crystal, space group, functional, remark, result
Si, -, PBE, -, unit cell volume 163.5 Å³; number of atoms in the cell 8
Ag2 F6 In1, P42/mnm, HSE06, -, unit cell volume (18 atoms) 277.9 Å³
rock-salt TaC, -, PBEsol, -, unit cell volume (8 atoms) 87.46 Å³
Cd1 F6 K1 Sc1, P312, PBEsol, -, unit cell volume (9 atoms) 156.3 Å³
Ag1 Ga1 Se2, Amm2, N12, -, unit cell volume 182.3 Å³; number of atoms in the cell 8
Ag1 In1 La4 S8, F-43m, PET-OMAD-S (machine-learned potential), -, unit cell volume (56 atoms) 1546 Å³; volume per atom 27.61 Å³
Sn3S4Se2, Cm, r²SCAN+rVV10+SOC, -, unit cell volume (18 atoms) 435.3 Å³; volume per atom 24.18 Å³
Ge3 S8 Se3 W4, P3, r²SCAN+D4, -, unit cell volume 401.4 Å³; number of atoms in the cell 18
Ce1 Rh3, Pm-3m, "PET-OMATPES (a learned potential that was trained on r²SCAN), at its own relaxed structure and not DFT's", -, unit cell volume 65.72 Å³; number of formula units Z 1
Bi1 In1 Sn1, Cm, r2SCAN, -, unit cell volume 171.2 Å³; number of formula units Z 2
As1 Br3 Cl3 Mg1 Rb1, P1, HSE06, -, unit cell volume 295.1 Å³; number of formula units Z 1; volume per atom 32.79 Å³
Pt, R-3m, SOGGA, -, "unit cell volume (hexagonal axes, 9 atoms) 133.9 Å³; volume per atom 14.88 Å³"
Au3 Pd2, P-3m1, r2SCAN, -, unit cell volume (5 atoms) 82.40 Å³
Mo5 Ta1 Ti2, I4/mmm, r²SCAN+SOC, -, unit cell volume (Z = 2) 254.2 Å³
Mg2Cu3, Cmce, r2SCAN, -, unit cell volume (Z = 4) 310.0 Å³
Mn(HCO3)2, C2/c, r²SCAN+U+rVV10, -, unit cell volume 393.8 Å³; number of formula units Z 4
Y2CSe, R-3m, r2SCAN, -, unit cell volume (hexagonal axes) 242.5 Å³; number of atoms in the cell 12
In2 O6 Sn1 Zn1, R3, HSE06, -, "unit cell volume (hexagonal axes, Z = 3) 360.0 Å³"
AgMnO2, C2/m, r2SCAN, not the ground state, unit cell volume 100.3 Å³; number of formula units Z 2
ThZnSi, P63/mmc, r²SCAN+rVV10, -, unit cell volume 124.6 Å³; number of formula units Z 2
Na2 O1, Pn-3m, SevenNet-l3i5 (machine-learned potential), -, unit cell volume (Z = 2) 130.2 Å³
H3 Mg1 Pd2 Tm1, R-3m, r2SCAN, -, unit cell volume (hexagonal axes) 240.9 Å³; number of formula units Z 3
ordered Cd0.125Hg0.375Zn0.5S, P3m1, r²SCAN+rVV10, -, unit cell volume 355.8 Å³; number of atoms in the cell 16
bowieite (Rh2S3), -, PBE+D3, -, unit cell volume 309.0 Å³; number of formula units Z 4; volume per atom 15.45 Å³